| formula | space group | functional | remark | result |
|---|---|---|---|---|
| tetragonal NbAu | P4/mmm, No. 123 | PBEsol+DMFT | - | linear specific heat coefficient γ 4.878 mJ/(mol K²) |
| cubic ZrFeCoGa | F-43m, No. 216 | PBEsol+DMFT | - | linear specific heat coefficient γ 1.804 mJ/(mol K²) |
| Cu6Sn5 with Ag on 2 of 12 Cu sites and Zn on 4 of 10 Sn sites | - | DFT (r2SCAN) | it fails the test of stability | relative volume change upon formation from the pure elements -0.88 %; heat of formation 0.0017 eV/atom; ΔE vs. competing phases 0.0692 eV/atom |
| monoclinic SrCoP₂O₇ | P2₁/c, No. 14 | r2SCAN+U | - | constant-volume heat capacity at 50 K 32 J/(mol K); constant-volume heat capacity at 100 K 81 J/(mol K); constant-volume heat capacity at 200 K 144 J/(mol K); constant-volume heat capacity at 298 K 183 J/(mol K); constant-volume heat capacity at 600 K 238 J/(mol K); constant-volume heat capacity at 1000 K 260 J/(mol K) |
| rhombohedral KInS₂ | R3m, No. 160 | PET-OMAD-S (machine-learned potential) | - | lowest optical-branch frequency at the BZ center (negative for an imaginary mode) 91.38 cm-1; mean linear thermal expansivity at room temperature 15.49 10⁻⁶/K; linear thermal expansion coefficient perpendicular to the c axis at room temperature 17.53 10⁻⁶/K; c-axis coefficient of thermal expansion (CTE) at room temperature 11.39 10⁻⁶/K; macroscopic Grüneisen parameter at room temperature 1.288; Cp(300 K) 95.68 J/(mol K) |
| monoclinic La₂Au₅Sn₃ | C2/c, No. 15 | DFT (r2SCAN) | - | hull distance 20 meV per atom; energy of cohesion 4.12 eV per atom; density of states at the Fermi level 0.45 per eV per atom; γ_bare 10.6 mJ/(mol K²); theoretical density 11.26 g/cm³; DFT+SOC formation energy -0.662 eV per atom |
| orthorhombic Ti₂Pd | Cmcm, No. 63 | DFT (r2SCAN) | - | hull distance 97 meV per atom; energy of cohesion 4.85 eV per atom; density of states at the Fermi level 0.80 per eV per atom; γ_bare 5.64 mJ/(mol K²); theoretical density 6.95 g/cm³ |
| SrPd2Al5 | Immm | DFT (r2SCAN) | - | hull distance 0.0 meV per atom; energy of cohesion 4.15 eV per atom; density of states at the Fermi level 0.29 per eV per atom; γ_bare 5.52 mJ/(mol K²); theoretical density 4.78 g/cm³ |